amorphous Sb23Ga17Se60 was studied in r2SCAN+rVV10 (remark: a learned potential made the glass), where its vibrational entropy at 300 K equals 5.03 k_B per atom and its zero-point energy equals 24.8 meV/atom. Within PBEsol+DMFT, CaPd2PAs in I4mm, tetragonal is found to have an electronic heat capacity coefficient γ of 4.220 mJ/(mol K²). Within r²SCAN, beta-Ag2Te in P21/c is found to have an energy above hull of 9 meV/atom, a cohesive energy of 2.76 eV/atom, a states at Fermi level of 0.013 per eV per atom, an unenhanced Sommerfeld coefficient of 0.09 mJ/(mol K²), a density of 8.24 g/cm³ and a formation energy with spin-orbit coupling of -0.088 eV/atom. When it is measured, the cohesive energy is 2.82 eV per atom (heats of formation), the density is 8.4 g/cm³ (hessite) and the formation enthalpy is -36 kJ/mol (298.15 K). Within r²SCAN, RbSr(CO3)F in P-6m2 is found to have an isochoric heat capacity (50 K) of 45.5 J/(mol K), an isochoric heat capacity (100 K) of 86.1 J/(mol K), an isochoric heat capacity (200 K) of 114.8 J/(mol K), an isochoric heat capacity (298 K) of 129.5 J/(mol K), an isochoric heat capacity (600 K) of 153.3 J/(mol K) and an isochoric heat capacity (1000 K) of 165.2 J/(mol K).